First-principles data

| Crystal | Space group | Case | Method | Result |
|---|---|---|---|---|
| NiIrP6 | Pn-3, No. 201 | (100)-oriented surface | r2SCAN | E_surf 1.1 J/m^2 |
| Y8Ge5P | I-4, No. 82 | - | r2SCAN | Fermi-level density of states 0.76 per eV per atom |